DFT results

[r²SCAN] CrBeCsS3 (space group Cmcm, No. 63): energy above hull (E_hull) = 0.0 meV atom⁻¹, cohesive energy per atom = 4.05 eV/atom, density = 3.67 g/cm³
[r2SCAN+rVV10] C11H11NO5Zn (space group P2_1, No. 4): energy above hull (E_hull) = 170 meV atom⁻¹, cohesive energy per atom = 4.96 eV/atom, density = 1.80 g/cm³